Simulation summary

At the r2SCAN with HSE06 band edges level, Ta<sub>3</sub>Zr on an a-HfO<sub>2</sub> substrate (remark: a learned potential made the glass; doubtful) shows a barrier height Φ<sub>Bp</sub> of 4.32 eV.

According to r2SCAN with hybrid band edges, a-Ga<sub>0.7</sub>La<sub>0.3</sub>O<sub>1.5</sub> on top of 4H-SiC (remark: a learned potential made the glass) has a valence-edge offset (barrier for holes) of 2.165 eV.

At the r2SCAN with HSE06 band edges level, aluminum antimonide on an a-Al<sub>2</sub>O<sub>3</sub> substrate (remark: a learned potential made the glass; doubtful) shows a barrier height Φ<sub>Bp</sub> of 4.79 eV.

According to r2SCAN with hybrid band edges, a-Nb<sub>0.6</sub>Hf<sub>0.4</sub>O<sub>1.97</sub>N<sub>0.22</sub> on top of gallium nitride (remark: a learned potential made the glass) has a valence-edge offset (barrier for holes) of 0.557 eV.

At the r2SCAN with HSE06 band edges level, crystalline Hf3WC4 on amorphous ZrO2 with 7 O/nm² between them (remark: a learned potential made the glass; doubtful) shows a barrier height Φ<sub>Bp</sub> of 4.135 eV.

According to r2SCAN+rVV10 with HSE06 band edges, P63/mmc Ti2AlC(0001) on Pbcn BiVO4(010) (remark: this method failed a lab check: a barrier's change between two metals on one substrate) has a barrier height Φ<sub>Bp</sub> of 3.27 eV.

According to r2SCAN+rVV10 with HSE06 band edges, a gold(110) contact to monolayer lead iodide (remark: this method failed a lab check: a barrier's change between two contacts, against spectra) has a barrier height Φ<sub>Bp</sub> of 2.38 eV.

At the r2SCAN with HSE06 band edges level, Pt<sub>3</sub>Mo on an a-Al<sub>2</sub>O<sub>3</sub> substrate (remark: a learned potential made the glass; doubtful) shows a barrier height Φ<sub>Bp</sub> of 3.40 eV.

According to r2SCAN with hybrid band edges, a-Nb<sub>0.8</sub>Hf<sub>0.2</sub>O<sub>2.4</sub> on top of gallium nitride (remark: a learned potential made the glass) has a valence-edge offset (barrier for holes) of 1.321 eV.

According to r2SCAN with HSE06 band edges, Ti3Be on amorphous SiO2 (remark: a learned potential made the glass; doubtful) has a barrier height Φ<sub>Bp</sub> of 5.57 eV.